With BEEF-vdW, we obtain for CsRbSe (cesium rubidium selenide) in F-43m (remark: without LO-TO splitting) a maximum zone-center phonon frequency (no LO-TO splitting) of 85 1/cm.

Calculations on Fe4HfSi3 in P4/mmm (-3% biaxial strain in the (001) plane, other dimensions held) with MACE-MPA-0 (machine-learned potential) (remark: without LO-TO splitting) yield a maximum zone-center phonon frequency (no LO-TO splitting) of 426 1/cm.

Calculations on MoSnS2Se2 in Pm with rVV10 (remark: without LO-TO splitting) yield a maximum zone-center phonon frequency (no LO-TO splitting) of 359 1/cm.

With r2SCAN+U, we obtain for Cr2P3O11 in C2/c (remark: without LO-TO splitting) a maximum zone-center phonon frequency (no LO-TO splitting) of 1138 1/cm.

With r2SCAN+D3(BJ), we obtain for SnHfV2S8 in P2/m (remark: without LO-TO splitting) a maximum zone-center phonon frequency (no LO-TO splitting) of 351 1/cm.

Calculations on TaTi3Mo4 in Pmmm with PET-OMat-S (machine-learned potential) (remark: without LO-TO splitting) yield a maximum zone-center phonon frequency (no LO-TO splitting) of 248 1/cm.

With r²SCAN, we obtain for Cr5SnSe8 (chromium tin selenide) in Cm (remark: without LO-TO splitting) a maximum zone-center phonon frequency (no LO-TO splitting) of 285 1/cm.

With HSE06, we obtain for CsRbLi3I5 in Cm (remark: without LO-TO splitting) a maximum zone-center phonon frequency (no LO-TO splitting) of 301 1/cm.